Q: What does r²SCAN, harmonic give for GaSr₃N₃ (space group P6₃/m, #176)?
A: The ratio of the lowest phonon gap's upper edge to its lower (1 if there is no gap) by r2SCAN is 1.07, the zero-point energy by r2SCAN is 47.9 meV per atom and the vibrational entropy at 298 K by r2SCAN is 186.2 J/(mol K).

Q: What does r²SCAN+rVV10, harmonic give for Sb₂OF₈ (space group C2/c, #15)?
A: The ratio of the lowest phonon gap's upper edge to its lower (1 if there is no gap) by r2SCAN is 1.06, the zero-point energy by r2SCAN is 60.6 meV per atom and the vibrational entropy at 298 K by r2SCAN is 256 J/(mol K).

Q: What does r²SCAN+rVV10, harmonic give for SnAg₂Se₂S (space group Cmc2₁, #36) (element: Ag)?
A: The ratio of the lowest phonon gap's upper edge to its lower (1 if there is no gap) by r2SCAN is 1.07, the zero-point energy by r2SCAN is 24.7 meV per atom, the vibrational entropy at 298 K by r2SCAN is 265.8 J/(mol K), the mean frequency of Ag's vibrations by r2SCAN is 70 cm⁻¹ and the mean force constant of Ag by r2SCAN is 48 N/m.

Q: What does r²SCAN+rVV10, harmonic give for CuMg2ScTe4 (space group I-42m) (element: Cu)?
A: The ratio of the lowest phonon gap's upper edge to its lower (1 if there is no gap) by r2SCAN is 1.49, the zero-point energy by r2SCAN is 26.9 meV per atom, the vibrational entropy at 298 K by r2SCAN is 322.4 J/(mol K), the mean frequency of Cu's vibrations by r2SCAN is 111 cm⁻¹, the mean force constant of Cu by r2SCAN is 54 N/m and the root-mean-square displacement of Cu along one axis at 0 K by r2SCAN is 0.057 Å.

Task: estimate the r²SCAN+rVV10, harmonic result for Cu₈Ge₃ (space group P2₁/m, #11).
Answer: ratio of the lowest phonon gap's upper edge to its lower (1 if there is no gap) by r2SCAN 1, zero-point energy by r2SCAN 27.3 meV per atom and vibrational entropy at 298 K by r2SCAN 392 J/(mol K)

Q: What does r²SCAN, harmonic give for SnCdK₂O₄ (space group C2, #5)?
A: The ratio of the lowest phonon gap's upper edge to its lower (1 if there is no gap) by r2SCAN is 1.14, the zero-point energy by r2SCAN is 48.0 meV per atom and the vibrational entropy at 298 K by r2SCAN is 236.8 J/(mol K).

Task: estimate the r²SCAN, harmonic result for Fe₃Si₄B (space group I4/mcm, #140).
Answer: ratio of the lowest phonon gap's upper edge to its lower (1 if there is no gap) by r2SCAN 1.24, zero-point energy by r2SCAN 55.8 meV per atom and vibrational entropy at 298 K by r2SCAN 167.2 J/(mol K)

Task: estimate the r²SCAN, harmonic result for K₃BS₃ (space group P2₁/c, #14).
Answer: ratio of the lowest phonon gap's upper edge to its lower (1 if there is no gap) by r2SCAN 1.32, zero-point energy by r2SCAN 41.8 meV per atom and vibrational entropy at 298 K by r2SCAN 238.0 J/(mol K)

Q: What does r²SCAN, harmonic give for BeSiAsP (space group Cc, #9)?
A: The ratio of the lowest phonon gap's upper edge to its lower (1 if there is no gap) by r2SCAN is 1.2, the zero-point energy by r2SCAN is 63.6 meV per atom and the vibrational entropy at 298 K by r2SCAN is 76.8 J/(mol K).

Q: What does r²SCAN, harmonic give for BiNbO4 (space group C2/c)?
A: The ratio of the lowest phonon gap's upper edge to its lower (1 if there is no gap) by r2SCAN is 1.05, the zero-point energy by r2SCAN is 59.8 meV per atom and the vibrational entropy at 298 K by r2SCAN is 141.6 J/(mol K).
When BiNbO4 (phase not stated) is measured, the standard entropy is 147.9 J/(mol K) (298.15 K, low-temperature heat capacity).

Task: estimate the r²SCAN, harmonic result for moganite (SiO2) (space group C2/c) (element: O).
Answer: ratio of the lowest phonon gap's upper edge to its lower (1 if there is no gap) by r2SCAN 1.27, zero-point energy by r2SCAN 105.5 meV per atom, vibrational entropy at 298 K by r2SCAN 41.4 J/(mol K), mean frequency of O's vibrations by r2SCAN 546 cm⁻¹, mean force constant of O by r2SCAN 418 N/m and root-mean-square displacement of O along one axis at 0 K by r2SCAN 0.0602 Å
Experiment gives SiO2 (crII) a standard entropy of 41.46 J/(mol K) (298.15 K).

Task: estimate the harmonic phonons (r²SCAN, with PBEsol+U's Born charges) result for Li2Ni3F8 (space group C2/m).
Answer: ratio of the lowest phonon gap's upper edge to its lower (1 if there is no gap) by r2SCAN 1, zero-point energy by r2SCAN 56.5 meV per atom, vibrational entropy at 298 K by r2SCAN 272 J/(mol K) and harmonic heat capacity at 298 K by r2SCAN 266 J/(mol K)

Task: estimate the r²SCAN+rVV10, harmonic result for Ni₃Hf₃As₄ (space group I4̄3d, #220).
Answer: ratio of the lowest phonon gap's upper edge to its lower (1 if there is no gap) by r2SCAN 1.07, zero-point energy by r2SCAN 32.8 meV per atom and vibrational entropy at 298 K by r2SCAN 322 J/(mol K)

Task: estimate the r²SCAN, harmonic result for Cu₂AgPS₄ (space group I4̄2m, #121).
Answer: ratio of the lowest phonon gap's upper edge to its lower (1 if there is no gap) by r2SCAN 1.25, zero-point energy by r2SCAN 40.3 meV per atom and vibrational entropy at 298 K by r2SCAN 253.6 J/(mol K)

Q: What does r²SCAN, harmonic give for niobium oxyphosphate (NbPO5) (space group C222₁, #20)?
A: The ratio of the lowest phonon gap's upper edge to its lower (1 if there is no gap) by r2SCAN is 1.06, the zero-point energy by r2SCAN is 92.1 meV per atom and the vibrational entropy at 298 K by r2SCAN is 93.8 J/(mol K).

Q: What does r²SCAN, harmonic give for ThBe₄N₄ (space group Cmmm, #65)?
A: The ratio of the lowest phonon gap's upper edge to its lower (1 if there is no gap) by r2SCAN is 1, the zero-point energy by r2SCAN is 104.6 meV per atom and the vibrational entropy at 298 K by r2SCAN is 104.4 J/(mol K).